Zr<sub>5</sub>HgCdPbB<sub>8</sub> (No. 156) was studied in DFT-r2SCAN, where its E<sub>form</sub> equals -0.80 eV atom⁻¹.

ZrCoGe (Pnma) was studied in MS-B86bl (remark: doubtful: it includes the strain energy of another functional's geometry), where its E<sub>form</sub> equals -0.76 eV atom⁻¹.

Within DFT-r2SCAN, La2ZrO5 (C2/c) (no spin) is found to have an E<sub>form</sub> of -3.72 eV atom⁻¹.

BaMg<sub>10</sub>Au<sub>2</sub> (No. 69) was studied in DFT-r2SCAN, where its E<sub>form</sub> equals -0.22 eV atom⁻¹.

LiTiO<sub>2</sub> (No. 70) was studied in r2SCAN+U, where its E<sub>form</sub> equals -2.85 eV atom⁻¹.

Within DFT-r2SCAN, La<sub>3</sub>Sc(BO<sub>3</sub>)<sub>4</sub> (No. 2) is found to have an E<sub>form</sub> of -3.29 eV atom⁻¹.

ordered NaAl<sub>0.5</sub>Ga<sub>0.5</sub>S<sub>2</sub> (No. 82) was studied in r2SCAN+rVV10, where its E<sub>form</sub> equals -1.32 eV atom⁻¹.

ordered AgInTe<sub>0.5</sub>S<sub>1.5</sub> (No. 5) was studied in MACE-MPA-0 (machine-learned potential), where its E<sub>form</sub> equals -0.39 eV atom⁻¹.